At the r²SCAN level, the neutral point defect Ga_Se (site 4 of 7) in a sheet of In6Ga2TeSe7 (32-atom supercell) (remark: doubtful) shows an E_vac − EF of 5.0 eV.
At the r2SCAN+U+rVV10 shifted to the HSE06 gap level, double perovskite Cs2AgCrBr6 shows a linear absorption coefficient (direct transitions, 589 nm) of 0.00 per μm and a limiting efficiency of a 0.5-micrometre-thick solar cell based on the direct absorption spectrum of 8.8 %.
At the r2SCAN+rVV10 level, Ag2HgSnSe2S2(100) surface in C2 shows a surface semilocal EA of 5.08 eV and a surface semilocal IP of 5.25 eV.
At the r²SCAN level, Sc(BF4)3 in P63/m shows a B NQCC (absolute value) of 1.12 MHz and a highest B NQR frequency of 0.577 MHz.
At the r²SCAN level, Mg14NbSb in P-6m2 shows a Nb 4d contribution to N(EF) in states per eV per Nb atom of 1.48, a Sb 5s contribution to N(EF) in states per eV per Sb atom of 0.021 and a Sb 5p contribution to N(EF) in states per eV per Sb atom of 0.38.
According to r²SCAN, GdFe4B in P6/mmm has a net magnetic moment μ of 0.2 μ_B/atom.
At the r²SCAN level, PbSnGe2Te4(11-20) surface in R3m shows a surface energy σ of 0.3 J/m^2.
According to r²SCAN, Yb2SnGe2 in P4/mbm has a wavelength of the reflectance dip of 660 nm and a reflectance R(λ_dip) of 54 %.
At the r²SCAN level, Ca2MnWN4 in Pmn21 (600 K) shows a 50% thermal conductivity accumulation frequency of 55 1/cm and a 90% thermal conductivity accumulation frequency of 155 1/cm.
At the HSE level, the point defect Au_i in silicon-nitrogen-oxygen glass (40 at.% Si, 40 at.% N and 20 at.% O) (arithmetic mean over sites) (remark: this method failed its lab check in oxides; a learned potential made the glass) shows an effective correlation energy U for charge state 0 of -0.24 eV.
At the r²SCAN level, the Ta_Zr–Hf_Zr pair in baddeleyite (ZrO2) shows a binding energy for (Hf_Zr–Ta_Zr)^1+ formed from Hf_Zr^0 + Ta_Zr^1+ (positive if bound) of 0.01 eV and a binding energy for (Hf_Zr–Ta_Zr)^0 formed from Hf_Zr^0 + Ta_Zr^0 (positive if bound) of 0.00 eV.
According to r²SCAN, MgNi3N in Pm-3m has a volume per atom of 11 A^3/atom.